DFT results

Compound & Space group & Method & Coherence fraction κ$_C$/κ$_L$ at 300 K (HSE06, BTE) [%] & Average phonon linewidth-to-frequency ratio at 300 K from the Boltzmann transport equation with HSE06 [%] \\
\hline
PrAsTe & Pnma & Boltzmann equation in the hybrid HSE06 & 1.97 & 0.82 \\